Calculated properties

Q: What does B3LYP give for K4PdP2S8 (space group P-1, #2)?
A: The lowest Γ-point phonon frequency excluding acoustic modes (imaginary reported as negative) is 44.24 1/cm.

Task: estimate the MACE-MPA-0 (machine-learned potential) result for Sc2BiSbO8 (space group Immm, #71).
Answer: lowest Γ-point phonon frequency excluding acoustic modes (imaginary reported as negative) 76.06 1/cm

Q: What does PET-OMat-S (machine-learned potential) give for Tl2CuNiCl6 (space group P-3m1)?
A: The lowest Γ-point phonon frequency excluding acoustic modes (imaginary reported as negative) is -131.3 1/cm.

Task: estimate the PBEsol result for BaAgZn2Ga (space group Imm2, #44) (at 1 gigapascals).
Answer: lowest Γ-point phonon frequency excluding acoustic modes (imaginary reported as negative) 36.41 1/cm

Task: estimate the PBEsol result for vanadium diboride (space group R-3m, #166) (-0.8% [0001] uniaxial strain).
Answer: lowest Γ-point phonon frequency excluding acoustic modes (imaginary reported as negative) 293.7 1/cm

Q: What does PBEsol give for Ba2ZrTiN4 (space group P4mm) (-1.2% biaxial strain in the (001) plane)?
A: The lowest Γ-point phonon frequency excluding acoustic modes (imaginary reported as negative) is 77.59 1/cm.

Q: What does rev-vdW-DF2 give for Cu2CrSe4 (space group P-42m)?
A: The lowest Γ-point phonon frequency excluding acoustic modes (imaginary reported as negative) is 68.19 1/cm.

Task: estimate the PET-OMat-S (machine-learned potential) result for ScCuAl4Ge2 (space group R-3m, #166).
Answer: lowest Γ-point phonon frequency excluding acoustic modes (imaginary reported as negative) 75.61 1/cm

Q: What does PBEsol give for NaInSnF6 (space group P312) (+1% biaxial strain in the (0001) plane)?
A: The lowest Γ-point phonon frequency excluding acoustic modes (imaginary reported as negative) is 51.02 1/cm.

Q: What does N12 give for β-cristobalite SiO2 (space group I-42d)?
A: The lowest Γ-point phonon frequency excluding acoustic modes (imaginary reported as negative) is 73.04 1/cm.

Task: estimate the PBEsol result for Sc2GaAlN4 (space group I-4, #82).
Answer: lowest Γ-point phonon frequency excluding acoustic modes (imaginary reported as negative) 220.9 1/cm, mean high-frequency relative permittivity 6.233, lattice thermal conductivity (κ_xx + κ_yy + κ_zz)/3 at 300 K 33.24 W/(m·K), lattice thermal conductivity perpendicular to the c axis at 300 K 32.47 W/(m·K), c-axis lattice thermal conductivity at 300 K 34.79 W/(m·K) and isotropic average of the lattice thermal conductivity tensor at 300 K in the absence of isotopic disorder 33.69 W/(m·K)

Task: estimate the PBEsol result for FrKF2 (space group R-3m, #166).
Answer: lowest Γ-point phonon frequency excluding acoustic modes (imaginary reported as negative) 63.16 1/cm, mean high-frequency relative permittivity 2.409, isotropically averaged refractive index n(λ → ∞) 1.552 and refractive index difference n_e − n_o -0.037

Q: What does r²SCAN give for CuAu2AgIn (space group P3m1, #156)?
A: The lowest Γ-point phonon frequency excluding acoustic modes (imaginary reported as negative) is 45.32 1/cm.

Task: estimate the PET-OMAD-S (machine-learned potential) result for Ga7NAs6 (space group I-4m2, #119).
Answer: lowest Γ-point phonon frequency excluding acoustic modes (imaginary reported as negative) 45.83 1/cm

Task: estimate the r²SCAN result for Ag2BiGaSe4 (space group I-4, #82) (in the unit cell of Ag2InGaSe4).
Answer: lowest Γ-point phonon frequency excluding acoustic modes (imaginary reported as negative) -28.38 1/cm

Q: What does PET-OMat-S (machine-learned potential) give for InMnGaF6 (space group P312, #149) ((0001) in-plane biaxial strain of +1.5%)?
A: The lowest Γ-point phonon frequency excluding acoustic modes (imaginary reported as negative) is 55.97 1/cm.